First-principles data

| Formula | Space group | Case | experiment | Functional | Result |
|---|---|---|---|---|---|
| monoclinic monocalcium aluminate (CaAl2O4) | C2/c | - | CaAl2O4 (phase not stated): density = 2.981 g/cm³ (298 K, monoclinic) | DFT (r2SCAN) | ρ_calc 3.46 g/cm³; energy relative to competing phases 35 meV per atom; cohesive energy E_c 6.24 eV per atom |
| rhombohedral barium mercury oxide BaHgO2 | R-3m | - | - | DFT (r2SCAN) | ρ_calc 6.44 g/cm³; energy relative to competing phases -171 meV per atom; cohesive energy E_c 3.82 eV per atom |
| orthorhombic rubidium cobalt hydride Rb2CoH5 | Fmm2 | - | - | DFT (r2SCAN) | ρ_calc 2.60 g/cm³; cohesive energy E_c 2.28 eV per atom |
| tetragonal cerium gold antimonide CeAuSb2 | P4/nmm | - | - | DFT (r2SCAN) | ρ_calc 9.48 g/cm³; cohesive energy E_c 3.92 eV per atom |
| CuMgVO4 | Cmcm | - | - | DFT (r2SCAN) | ρ_calc 4.39 g/cm³; energy relative to competing phases 17 meV per atom; cohesive energy E_c 5.37 eV per atom |
| tetragonal KHCl2 | I4/mcm | - | - | DFT (r2SCAN) | ρ_calc 1.96 g/cm³; energy relative to competing phases -22 meV per atom |
| hexagonal ScHS | P-6m2 | - | - | r²SCAN+rVV10 | ρ_calc 3.50 g/cm³; energy relative to competing phases -77 meV per atom; cohesive energy E_c 4.82 eV per atom |
| orthorhombic intermetallic La2Sn5 | Cmmm | - | - | DFT (PBE) | ρ_calc 7.23 g/cm³; energy relative to competing phases -6 meV per atom; cohesive energy E_c 4.10 eV per atom; total DOS at the Fermi energy 0.45 per eV per atom |
| tetragonal rubidium strontium antimonide RbSrSb | P4/nmm | - | - | DFT (r2SCAN) | ρ_calc 3.54 g/cm³; energy relative to competing phases 17 meV per atom; cohesive energy E_c 2.66 eV per atom |
| tetragonal intermetallic CaNi5Sn2 | I4/mcm | - | - | r²SCAN+rVV10 | ρ_calc 7.22 g/cm³; energy relative to competing phases 268 meV per atom; cohesive energy E_c 4.23 eV per atom; total DOS at the Fermi energy 1.13 per eV per atom |
| Zr2NiSiP | P63/mmc | - | - | DFT (r2SCAN) | ρ_calc 6.00 g/cm³; energy relative to competing phases 18 meV per atom; cohesive energy E_c 5.99 eV per atom; total DOS at the Fermi energy 0.51 per eV per atom |
| cubic mercury telluride (HgTe) | Pa-3 | - | HgTe (F-43m): density = 8.081 g/cm³ (single crystal, 290 K), cohesive energy = 295 kJ/mol (heats of formation) | DFT (PBE) | ρ_calc 8.16 g/cm³; energy relative to competing phases 80 meV per atom; cohesive energy E_c 1.39 eV per atom; total DOS at the Fermi energy 0.014 per eV per atom |
| KCoO2 | P4/nmm | - | density = 3.65 g/cm³ (tetragonal, powder, directly measured, not X-ray density) | r²SCAN+rVV10 | ρ_calc 3.87 g/cm³; energy relative to competing phases 23 meV per atom; cohesive energy E_c 4.40 eV per atom |
| orthorhombic intermetallic LiCdGa | Cmcm | - | - | DFT (r2SCAN) | ρ_calc 5.96 g/cm³; cohesive energy E_c 2.02 eV per atom; total DOS at the Fermi energy 0.29 per eV per atom |
| orthorhombic yttrium aluminum carbide YAlC | Cmcm | - | - | DFT (PBEsol) | ρ_calc 4.44 g/cm³; total DOS at the Fermi energy 0.14 per eV per atom |
| tetragonal lanthanum platinum silicide LaPtSi3 | I4mm | - | - | r²SCAN+rVV10 | ρ_calc 7.62 g/cm³; energy relative to competing phases -9 meV per atom; cohesive energy E_c 5.85 eV per atom; total DOS at the Fermi energy 0.25 per eV per atom |
| rhombohedral NaSbSe2 | R-3m | - | NaSbSe2 (β, NaCl type, high-temperature modification, Fm-3m): density = 4.73 g/cm³ (X-ray density) | r²SCAN+rVV10 | ρ_calc 4.95 g/cm³; energy relative to competing phases 24 meV per atom; cohesive energy E_c 3.06 eV per atom |
| rhombohedral Rb2GeTeO6 | R3 | - | - | DFT (r2SCAN) | ρ_calc 5.01 g/cm³; cohesive energy E_c 4.07 eV per atom |
| Li3Sb | Fm-3m | -1.6% biaxial strain in the (001) plane | unstrained Li3Sb (β, BiF3 type, Fm-3m): density = 3.34 g/cm³ (X-ray density) | DFT (r2SCAN) | ρ_calc 3.448 g/cm³; mean NN distance 2.815 Å; distance from antimony to the closest atom in its first coordination shell 2.815 Å; largest Sb–ligand distance in the first coordination shell 2.815 Å; strain perpendicular to the (001) plane 1.784 % |
| orthorhombic indium monosulfide (InS) | Pnnm | - | density = 5.18 g/cm³ | DFT (r2SCAN) | ρ_calc 4.91 g/cm³; energy relative to competing phases -37 meV per atom; cohesive energy E_c 3.38 eV per atom |
| thallium indium disulfide-III | - | - | - | DFT (r2SCAN) | ρ_calc 6.59 g/cm³; energy relative to competing phases -34 meV per atom; cohesive energy E_c 3.30 eV per atom |
| RbFe2F6 | Imma | - | - | DFT (r2SCAN) | ρ_calc 3.68 g/cm³; cohesive energy E_c 4.40 eV per atom; total DOS at the Fermi energy 0.70 per eV per atom |
| tetragonal cesium gold phosphide CsAu2P | I41/amd | - | - | r²SCAN+rVV10 | ρ_calc 7.09 g/cm³; cohesive energy E_c 3.43 eV per atom |
| orthorhombic Na6MgCH4I8 | Imm2 | - | - | DFT (r2SCAN) | ρ_calc 3.43 g/cm³; energy relative to competing phases 83 meV per atom; cohesive energy E_c 2.82 eV per atom |
| monoclinic sodium hexafluoroaluminate (Na3AlF6) | P21/c | - | density = 2.95 g/cm³ (cryolite) | r²SCAN+rVV10 | ρ_calc 3.08 g/cm³; energy relative to competing phases -34 meV per atom; cohesive energy E_c 4.68 eV per atom |
| trigonal zirconium tin chloride ZrSnCl6 | P-31c | - | - | DFT (r2SCAN) | ρ_calc 2.80 g/cm³; energy relative to competing phases -4 meV per atom; cohesive energy E_c 3.84 eV per atom |
| monoclinic yttrium silver oxide Y4Ag4O9 | Cm | - | - | DFT (r2SCAN) | ρ_calc 5.87 g/cm³ |
| triclinic AgSb2Se3Cl | P-1 | - | - | r²SCAN+rVV10 | ρ_calc 5.99 g/cm³; energy relative to competing phases 0 meV per atom; cohesive energy E_c 3.01 eV per atom |
| Pb2Sb2O7 | Fd-3m | - | - | DFT (r2SCAN) | ρ_calc 8.32 g/cm³; energy relative to competing phases 93 meV per atom; cohesive energy E_c 4.20 eV per atom; total DOS at the Fermi energy 0.37 per eV per atom |
| BaCo4O8 | C2/m | - | - | DFT (r2SCAN) | ρ_calc 6.53 g/cm³; energy relative to competing phases 28 meV per atom; cohesive energy E_c 4.92 eV per atom |
| trigonal rubidium iron oxide Rb2Fe5O9 | P-3m1 | - | - | r²SCAN+U | ρ_calc 4.53 g/cm³; energy relative to competing phases 23 meV per atom; total DOS at the Fermi energy 0.21 per eV per atom |
| tetragonal rubidium palladium fluoride Rb3PdF5 | P4/mbm | - | - | DFT (r2SCAN) | ρ_calc 4.32 g/cm³; energy relative to competing phases 8 meV per atom; cohesive energy E_c 3.67 eV per atom |